Formula & Symmetry & Functional & Remark & Result \\
\hline
Li2MgGeS4 & I-4 & PET-MAD-S 1.6 (machine-learned potential) & - & unit cell volume 334.7 Å³; number of atoms in the cell 16 \\
Sc-Mg-Al compound ScMgAl & P63/mmc, hexagonal & r²SCAN & - & unit cell volume 120.4 Å³; number of formula units Z 2 \\
Co-Rh compound Co7Rh & Imm2, orthorhombic & PBEsol & - & cell volume V (16 atoms) 174.2 Å³; volume per atom 10.88 Å³ \\
La-Ni-Zn compound La2NiZn & R3m, rhombohedral & HSE06 & doubtful: it relaxed to a cell whose proportions differ from the given one's by over 8% & cell volume (hexagonal axes) 334.3 Å³; number of atoms in the cell 12 \\